According to r²SCAN, β-RuP4 (space group P-1) has a conventional cell volume (15 atoms) of 234.0 Å³.

At the GGA-PBE level, GaAlIn2SbAs3 (space group R3m) shows a conventional cell volume (hexagonal axes, 24 atoms) of 679.1 Å³.

According to GGA-PBEsol, the Ta-W-Ag compound TaW3Ag2 (space group Cmmm) has a conventional cell volume (Z = 2) of 195.1 Å³ and a volume per atom of 16.26 Å³.

At the GGA-PBEsol level, the Ba-Ni-Li compound Ba2NiLi (space group R3m) shows a conventional cell volume (hexagonal axes, 12 atoms) of 409.8 Å³.

According to BLYP, rock-salt HfN (space group Fm-3m) has a conventional cell volume (Z = 4) of 96.93 Å³ and a volume per atom of 12.12 Å³.

According to GGA-PBEsol, LuCu2Si (space group Cmcm) has a conventional cell volume (16 atoms) of 242.7 Å³.

At the r²SCAN+D3(BJ) level, wurtzite HgTe shows a conventional cell volume of 139.9 Å³ and a number of formula units Z of 2.

At the GGA-PBEsol level, Mg2Nb2O7 (space group C2/m) shows a conventional cell volume of 296.4 Å³ and a number of atoms in the cell of 22.

According to r²SCAN, SrCaZrTe4 (strontium calcium zirconium telluride) (space group P2/m) has a conventional cell volume (7 atoms) of 260.2 Å³.

According to LDA, MnNbO4 (space group Cmmm) (remark: not the ground state; doubtful) has a conventional cell volume of 121.8 Å³, a number of atoms in the cell of 12 and a volume per atom of 10.15 Å³.

According to LDA, cubic CrN (remark: not the ground state) has a conventional cell volume (8 atoms) of 63.66 Å³.

At the GGA-PBEsol level, Sm2ZnIn (space group P4/mmm) shows a conventional cell volume (Z = 1) of 103.8 Å³ and a volume per atom of 25.95 Å³.

At the r²SCAN level, Ti12O25 (space group Cm) shows a conventional cell volume of 1721 Å³ and a number of formula units Z of 4.

According to GGA-PBEsol, InAgTeSe (space group I2_12_12_1) has a conventional cell volume (16 atoms) of 480.8 Å³.

At the GGA-PBE level, the Tb-Co-Ga compound TbCo2Ga3 (space group Cmcm) shows a conventional cell volume of 382.6 Å³ and a number of formula units Z of 4.

At the r²SCAN+rVV10 level, the V-Ag compound V5Ag (space group Cmmm) shows a conventional cell volume (12 atoms) of 165.6 Å³ and a volume per atom of 13.80 Å³.

At the GFN1-xTB (tight binding) level, Pb4SnTe5 (lead tin telluride) (space group I4/mmm) shows a conventional cell volume (Z = 2) of 583.5 Å³ and a volume per atom of 29.17 Å³.

According to GGA-PBE, Nb2CN (space group P4/mmm) has a conventional cell volume (4 atoms) of 44.51 Å³.

According to GGA-PBE, the K-Sr-Bi compound K5Sr2Bi3 (space group I4/mmm) has a conventional cell volume of 899.0 Å³, a number of atoms in the cell of 20 and a volume per atom of 44.95 Å³.

According to PET-MAD-S 1.6 (machine-learned potential), the Ti-Al compound TiAl (space group P2/m) has a conventional cell volume (6 atoms) of 97.48 Å³ and a volume per atom of 16.25 Å³.

At the r²SCAN level, Ir6SnGe (iridium tin germanide) (space group P4/nbm) shows a conventional cell volume (16 atoms) of 240.8 Å³.

According to MACE-MPA-0 (machine-learned potential), the Y-Fe-Ag-Au compound Y6Fe4AgAu (space group I4/mmm) has a conventional cell volume (24 atoms) of 514.4 Å³.

According to GGA-PBEsol, the Pt-Cu-Al compound Pt2Cu4Al (space group C2/m) has a conventional cell volume (14 atoms) of 180.9 Å³.

At the Tersoff (force field) level, SiC7 (space group P-43m) shows a conventional cell volume of 53.87 Å³, a number of atoms in the cell of 8 and a volume per atom of 6.734 Å³.

According to r²SCAN, YReB4 (yttrium rhenium boride) (space group Cmmm) has a conventional cell volume of 248.4 Å³, a number of formula units Z of 4 and a volume per atom of 10.35 Å³.

According to HSE, LiSc2NbO6 (lithium scandium niobium oxide) (space group R3) has a conventional cell volume (hexagonal axes) of 348.1 Å³, a number of formula units Z of 3 and a volume per atom of 11.60 Å³.

At the r²SCAN+rVV10 level, W4Te3Se9 (space group P1) shows a conventional cell volume of 351.2 Å³ and a number of formula units Z of 1.

According to r²SCAN, the Zn-Cu-Ga compound Zn4Cu2Ga (space group I4/mmm) has a conventional cell volume (14 atoms) of 202.6 Å³.

According to r²SCAN, AgO (silver oxide) (space group P6_222) has a conventional cell volume (Z = 3) of 77.76 Å³.

At the MACE-MPA-0 (machine-learned potential) level, Co4Ga3Ge (cobalt gallium germanide) (space group R3) shows a conventional cell volume (hexagonal axes) of 299.4 Å³ and a number of formula units Z of 3.

At the r²SCAN+rVV10 level, CsIn5Te8 (space group P2) shows a conventional cell volume (14 atoms) of 559.6 Å³.

According to MACE-MPA-0 (machine-learned potential), Sc4S2SeTe3 (space group Imm2) has a conventional cell volume (20 atoms) of 485.0 Å³.